Calculated properties

r²SCAN gives ordered YMg₀.₂₅Zn₀.₇₅ (Pmmm) an elastic constant C44 of 19.2 GPa, an elastic constant C55 of 47.2 GPa and an elastic constant C66 of 47.5 GPa.
r²SCAN predicts that V3Ni2Rh3 (Immm) has an elastic constant C44 of 152 GPa, an elastic constant C55 of 127 GPa and an elastic constant C66 of 118 GPa.
r²SCAN predicts that Ge (P43212) has an elastic constant C11 of 169 GPa, an elastic constant C12 of 18.4 GPa, an elastic constant C13 of 28.0 GPa, an elastic constant C33 of 96.3 GPa, an elastic constant C44 of 56.7 GPa and an elastic constant C66 of 46.2 GPa.
r²SCAN+rVV10 predicts that CaSn₂F₆ (P1̄) has an elastic constant C11 of 59.0 GPa, an elastic constant C12 of 10.5 GPa, an elastic constant C13 of 20.8 GPa, an elastic constant C22 of 74.4 GPa, an elastic constant C23 of 11.1 GPa and an elastic constant C33 of 41.7 GPa.
r²SCAN gives alpha-mercuric chromate an elastic constant C11 of 55.8 GPa, an elastic constant C12 of 32.3 GPa, an elastic constant C13 of 17.8 GPa, an elastic constant C22 of 45.7 GPa, an elastic constant C23 of 10.5 GPa and an elastic constant C33 of 44.6 GPa.
r²SCAN gives Sr₂Pd₂Pt (Immm) an elastic constant C11 of 149 GPa, an elastic constant C12 of 76.2 GPa, an elastic constant C13 of 34.1 GPa, an elastic constant C22 of 133 GPa, an elastic constant C23 of 42.2 GPa and an elastic constant C33 of 109 GPa.
r²SCAN+rVV10 predicts that C₁₉H₂₀INO₃ (P1) has an elastic constant C45 of 0.4 GPa, an elastic constant C46 of 0.7 GPa and an elastic constant C56 of -1.0 GPa.
r²SCAN predicts that Cs₈Ga₅H₁₅ (Fd3̄) has an elastic constant C11 of 20.0 GPa, an elastic constant C12 of 8.3 GPa and an elastic constant C44 of 10.4 GPa.
r²SCAN gives lithium thiogermanate (Li₄GeS₄) (Pnma) an elastic constant C44 of 19.3 GPa, an elastic constant C55 of 19.2 GPa and an elastic constant C66 of 11.9 GPa.
r²SCAN predicts that CoIn₆Sn₂ (P6̄2m) has an elastic constant C11 of 64.8 GPa, an elastic constant C12 of 57.0 GPa, an elastic constant C13 of 34.6 GPa, an elastic constant C33 of 74.5 GPa and an elastic constant C44 of 25.0 GPa.
r²SCAN+rVV10 predicts that MgSe (Pmmn) has an elastic constant C11 of 60.1 GPa, an elastic constant C12 of 19.5 GPa, an elastic constant C13 of 22.5 GPa, an elastic constant C22 of 68.3 GPa, an elastic constant C23 of 30.9 GPa and an elastic constant C33 of 30.8 GPa.
r²SCAN gives Ca₃Be₆(B₃O₁₀)(BO₃)₂F (P6₃/m) an elastic constant C11 of 323 GPa, an elastic constant C12 of 97.1 GPa, an elastic constant C13 of 65.6 GPa, an elastic constant C33 of 291 GPa and an elastic constant C44 of 62.3 GPa.
r²SCAN predicts that Ca2Al5 (C2/m) has an elastic constant C44 of 43.2 GPa, an elastic constant C55 of 40.4 GPa, an elastic constant C66 of 47.8 GPa, an elastic constant C15 of -0.1 GPa, an elastic constant C25 of 0.7 GPa and an elastic constant C35 of -12.5 GPa.
r²SCAN gives RhCuZn2 (P4/mmm) an elastic constant C11 of 235 GPa, an elastic constant C12 of 118 GPa, an elastic constant C13 of 146 GPa, an elastic constant C33 of 213 GPa, an elastic constant C44 of 107 GPa and an elastic constant C66 of 87.2 GPa.
r²SCAN+U predicts that nickel metaphosphate (NiP₂O₆) (C2/c) has an elastic constant C44 of 74.3 GPa, an elastic constant C55 of 46.8 GPa, an elastic constant C66 of 50.0 GPa, an elastic constant C15 of 3.7 GPa, an elastic constant C25 of -4.5 GPa and an elastic constant C35 of 1.8 GPa.
r²SCAN+rVV10 and HSE06 predicts that C₅H₁₁CoNO₇S (P2₁) has an elastic constant C11 of 46.0 GPa, an elastic constant C12 of 19.1 GPa, an elastic constant C13 of 22.5 GPa, an elastic constant C22 of 37.7 GPa, an elastic constant C23 of 17.0 GPa and an elastic constant C33 of 49.9 GPa.
r²SCAN predicts that Mn₅Fe₅Ga₂ (C2/m) has an elastic constant C46 of 4.7 GPa.
r²SCAN+rVV10 predicts that Mg3Sb2 (C2/m) has an elastic constant C11 of 57.7 GPa, an elastic constant C12 of 27.6 GPa, an elastic constant C13 of 23.8 GPa, an elastic constant C22 of 90.5 GPa, an elastic constant C23 of 30.3 GPa and an elastic constant C33 of 75.8 GPa.
r²SCAN gives ZnB₂S₄O₁₆ (P2₁/c) an elastic constant C11 of 66.1 GPa, an elastic constant C12 of 50.2 GPa, an elastic constant C13 of 43.8 GPa, an elastic constant C22 of 138 GPa, an elastic constant C23 of 45.1 GPa and an elastic constant C33 of 89.9 GPa.
r²SCAN gives NaVTeO₅ (P2₁/c) an elastic constant C44 of 22.3 GPa, an elastic constant C55 of 37.0 GPa, an elastic constant C66 of 27.8 GPa, an elastic constant C15 of 11.7 GPa, an elastic constant C25 of 4.1 GPa and an elastic constant C35 of 15.8 GPa.
r²SCAN+rVV10 predicts that Y₆AuTe₃Se₂ (C2/m) has an elastic constant C44 of 54.6 GPa, an elastic constant C55 of 54.3 GPa, an elastic constant C66 of 40.6 GPa, an elastic constant C15 of -20.4 GPa, an elastic constant C25 of 19.9 GPa and an elastic constant C35 of -1.3 GPa.
r²SCAN gives Sc₃Ag₂Al (Cmmm) an elastic constant C11 of 156 GPa, an elastic constant C12 of 33.2 GPa, an elastic constant C13 of 74.3 GPa, an elastic constant C22 of 157 GPa, an elastic constant C23 of 70.1 GPa and an elastic constant C33 of 111 GPa.
r²SCAN gives NiPt₂Si₂ (P1̄) an elastic constant C45 of 3.6 GPa, an elastic constant C46 of 0.8 GPa and an elastic constant C56 of 15.6 GPa.
r²SCAN+rVV10 gives C₁₄H₈Mn₂N₁₂W (P1̄) an elastic constant C24 of 3.8 GPa, an elastic constant C25 of 1.0 GPa, an elastic constant C26 of 1.6 GPa, an elastic constant C34 of -5.0 GPa, an elastic constant C35 of -7.0 GPa and an elastic constant C36 of 3.9 GPa.